## Li2RhIn (F-43m)
PBEsol results
volume of the conventional unit cell: 241.2 Å³
number of atoms in the cell: 16
volume per atom: 15.07 Å³

## C15 LaMg2 (Fd-3m)
r²SCAN results
volume of the conventional unit cell: 679.4 Å³
number of formula units Z: 8
volume per atom: 28.31 Å³

## Mo4C (P2_1)
r²SCAN results
volume of the conventional unit cell: 1100 Å³
number of formula units Z: 16
volume per atom: 13.75 Å³

## CsHSe (I4mm)
LDA results
volume of the conventional unit cell: 194.8 Å³
number of atoms in the cell: 6

## ordered AgAl0.5Ga0.5O2 (R-3m)
HSE12s results
volume of the conventional unit cell (hexagonal axes): 273.1 Å³
number of atoms in the cell: 24
volume per atom: 11.38 Å³

## NbW2IrO8 (Cmmm)
PBE results
volume of the conventional unit cell (24 atoms): 276.1 Å³

## MgMnZn8O10 (P3m1)
PBE+U results
volume of the conventional unit cell (20 atoms): 251.4 Å³

## Mg2CdZnSe4 (I-42m)
PET-OMAD-S (machine-learned potential) results
volume of the conventional unit cell (16 atoms): 410.0 Å³

## Rb2SeBr4I2 (C2/m)
MACE-MPA-0 (machine-learned potential) results
volume of the conventional unit cell: 706.5 Å³
number of atoms in the cell: 18

## Ti4N3 (Cmmm)
r²SCAN+D3(BJ) results
volume of the conventional unit cell: 148.0 Å³
number of formula units Z: 2

## PbSiSn2 (R3m)
PET-OMAD-S (machine-learned potential) results
volume of the conventional unit cell (hexagonal axes): 385.6 Å³
number of formula units Z: 3

## Ca2Al2Se5 (P-3m1)
LDA results
volume of the conventional unit cell (Z = 1): 222.4 Å³
volume per atom: 24.71 Å³

## BiS2 (bismuth disulfide) (C2/m)
rev-vdW-DF2 results
volume of the conventional unit cell (24 atoms): 576.0 Å³
volume per atom: 24.00 Å³

## Bi2OTe2 (P4/nmm)
r²SCAN+rVV10 results
volume of the conventional unit cell (10 atoms): 280.6 Å³
volume per atom: 28.06 Å³

## antifluorite rubidium telluride
r²SCAN+rVV10 results
volume of the conventional unit cell (12 atoms): 608.9 Å³

## KScZr2O6 (Amm2)
r²SCAN results
volume of the conventional unit cell: 282.0 Å³
number of formula units Z: 2